DFT results

We ran r²SCAN+rVV10 on LaSi2P6 (space group Cmc2_1) and found that its formation enthalpy is -0.57 eV atom⁻¹.
When LaIr2AlSi (space group P4/nmm) is calculated with GGA-PBE, the formation enthalpy is -0.99 eV atom⁻¹.